Computed values

hexagonal elpasolite AlNaCs2F6 (R-3m, rhombohedral) by DFT (r2SCAN) -> Frohlich constant for electrons 4.18, polaron binding energy for electrons 160 meV, conduction-band polaron mass 1.3 m_0, hole Fröhlich parameter αh 30.3, mean energy of the longitudinal polar phonons 36 meV
intermetallic PtAu2Sn6 (P-31m, trigonal) by DFT (r2SCAN) -> σ_abs/V for a small spherical nanoparticle in water at λ = 400–700 nm 12 μm²/μm³, σ_abs/V for a small spherical nanoparticle in water at λ = 700–1350 nm 3.3 μm²/μm³
SnBaAsO (P6_3mc, hexagonal) by r2SCAN+rVV10 -> average volume per atom 26.2 Å³ per atom
La4N2S3 (C2/m, monoclinic) by r2SCAN and r2SCAN+rVV10 -> highest polar longitudinal optical phonon frequency 607 cm-1
CuLaTeSe (P2_1/c, monoclinic) by r2SCAN+rVV10 -> modulus of rigidity 32.0 GPa, elastic modulus (E) 81.9 GPa, transverse contraction ratio 0.28, crystallographic density Dx 6.86 g cm⁻³, inverse volume compressibility 60.8 GPa, universal anisotropy index A^U 0.39
ζ-Nb2O5, temperature: 300 by hybrid DFT (HSE06) -> c-axis lattice thermal conductivity at 300 K from the Boltzmann transport equation with HSE06 7.31 W m⁻¹ K⁻¹; vs expt.: Nb2O5 (amorphous): thermal conductivity 1.1 W/(m K) (film, 298 K, after heating to 500 C, picosecond thermoreflectance)
orthorhombic BaF2 (Pnma), (001) surface, ending in F over Ba by DFT (r2SCAN) -> E_surf 0.52 J/m²; vs expt.: BaF2 (fluorite, Fm-3m): surface energy 0.28 J/m² (controlled cleavage)
LaMgZn10 (Pmmm) by DFT (r2SCAN) -> principal EFG component Vzz at the La site -2.13 ×10²¹ V/m², (Vxx − Vyy)/Vzz at the La site 0.23, magnitude of CQ(La) 10.6 MHz, maximum lanthanum nuclear quadrupole resonance (NQR) frequency 2.27 MHz, principal EFG component Vzz at the Mg site 1.20 ×10²¹ V/m², (Vxx − Vyy)/Vzz at the Mg site 0.23
magnesium zinc selenide (MgZnSe2) (Pmn2_1, orthorhombic), (010) surface plane by r2SCAN+rVV10 -> E_surf 0.54 J/m²
Hg3CdSeTe3 (R3m, rhombohedral), tellurium-site antimony, 1 out of 12 by DFT (r2SCAN) -> cell length a 9.131 angstrom, cell parameter along the c axis 11.21 angstrom, mean distance between the dopant and its 4 nearest neighbours 2.731 angstrom, relative change in mean atomic volume -0.344 %
Sc1.792Y0.208O3 (Ia-3, cubic), random substitutional alloy by DFT (r2SCAN) -> ΔH_mix 12.4 meV atom⁻¹, ΔH_mix/[x(1 − x)] 0.332 eV per shared site, crystallographic density Dx 4.01 g cm⁻³, relative volume deviation from Vegard's law 0.0 %
barium sulfide (Ba2S3) (I4_1md, tetragonal) by r2SCAN+SOC -> undoped electrical conductivity over relaxation time along the a axis at 900 K 0.00047 ×10¹⁸ per Ω m s
Hf2NiGa (P4/mmm) by DFT (r2SCAN) (remark: doubtful: two programs disagree under PBEsol) -> product of resistivity and electron mean free path along the c direction 11.58 10⁻¹⁶ Ω m²
Al3CuCoPdHf3 (P-6, hexagonal) by PET-OMat-S (machine-learned potential) -> VRH shear modulus G 67.27 GPa, VRH-averaged elastic modulus E 172.8 GPa, elastic stiffness constant C11 217.8 GPa, elastic stiffness constant C12 71.86 GPa, elastic stiffness constant C13 113.4 GPa, elastic stiffness constant C33 166.7 GPa
chalcopyrite ZnSnP2 (I-42d) by r2SCAN+rVV10 -> net spin moment 0.00 μ_B/atom
Sc3Ti–a-Al2O3 interface by DFT (r2SCAN) (remark: a learned potential made the glass; this method failed a lab check: effective work function on HfO₂) -> WF_eff 3.44 eV
intermetallic Zr3RhCu2 (Cmmm, orthorhombic) by DFT (r2SCAN) (remark: metallic, and in good metals electrons carry most of the heat) -> B/G 3.95, longitudinal sound velocity 4.83 km s⁻¹, transverse acoustic velocity 2.10 km s⁻¹, average sound velocity 2.37 km s⁻¹, Debye temperature TD 273 K, minimal lattice thermal conductivity (k_min) 0.75 W m⁻¹ K⁻¹
TmVO4 (I41/amd), at 600 K by DFT (r2SCAN) -> median free path ℓ of the phonons that carry heat 13 nm, v_median of heat-carrying phonons 2.9 km s⁻¹, median τ of heat-carrying phonons 4.0 ps
titanium tantalum oxide (TiTa2O6) (P4_2/mnm, tetragonal) by r2SCAN+U -> principal EFG component Vzz at the Ti site -4.97 ×10²¹ V/m², (Vxx − Vyy)/Vzz at the Ti site 0.35, magnitude of CQ(Ti) 29.7 MHz, maximum titanium nuclear quadrupole resonance (NQR) frequency 6.27 MHz, principal EFG component Vzz at the Ta site 2.86 ×10²¹ V/m², (Vxx − Vyy)/Vzz at the Ta site 0.77
Nb2GaC MAX phase (P63/mmc), +0.5% uniaxial strain along [0001] by BEEF-vdW -> average volume per atom 14.6 Å³ per atom
SbICl6 (P-1, triclinic) by r2SCAN+rVV10 -> effective mass mn* for electrons 16° away from [111] 0.62 m_0, effective mass mn* for electrons 18° away from [11−1] 1.1 m_0, effective electron mass along a direction 17° from [010] 3.8 m_0
calcium zinc tin fluoride (CaZnSnF6) (P312, trigonal) by r2SCAN+SOC -> spin-splitting energy ΔE (VB) 0.00 meV, conduction band spin-splitting energy 0.00 meV, conduction-band spin-splitting coefficient α 0.08 eV Å
LaMg(100)/neodymium oxychloride (001) interface by r2SCAN+rVV10 -> d_min (film–substrate) 3.09 angstrom, interface dipole potential -0.639 eV
intermetallic PtAg3Au4 (I4/mmm, tetragonal) by DFT (r2SCAN) -> σ_abs/V for a small spherical nanoparticle in water at λ = 400–700 nm 26 μm²/μm³, σ_abs/V for a small spherical nanoparticle in water at λ = 700–1350 nm 4.2 μm²/μm³